First-principles data

4H-SnS2 (P63mc) by r²SCAN+rVV10 => magnetic moment 0.00 μB/formula unit
chalcopyrite BeGeN$_2$ by r2SCAN => net magnetic moment 0.00 μB/formula unit
CdMn$_5$Te (P4/mmm, no. 123) by LDA => total magnetic moment 0.00 μB/formula unit
C15 Co$_2$Sc by rev-vdW-DF2 => total spin moment per formula unit 1.6 μB
Cd$_2$BaAs$_2$ (P$\bar{3}$m1, no. 164) by r²SCAN+rVV10 => total spin moment per formula unit 0.00 μB
Hg$_3$Pd$_2$ (P4/nmm, no. 129) by r²SCAN+rVV10 => magnetic moment 0.00 μB per formula unit
TlHgPd$_3$Se$_2$ (R$\bar{3}$m, no. 166) by r2SCAN => magnetic moment 0.00 μB per formula unit
Sc$_3$SrAs$_3$ (Cmcm, no. 63) by r2SCAN (remark: the magnetic order is undecided) => magnetic moment 1.41 μB per formula unit
YK$_3$Sb$_2$O$_6$ (P$\bar{3}$m1, no. 164) by r2SCAN => total spin moment per formula unit 0.00 μB
Mn$_2$Pd$_2$Sr$_2$SiGe$_3$ (C2, no. 5) by HISS (remark: another spin order may be lower) => net moment 8.76 μB/formula unit
Pt6CuBe (Fm-3m) by r2SCAN => net moment per formula unit 0.00 μB
CoV (Pm-3m) by r²SCAN+rVV10 => net moment per formula unit 1.97 μB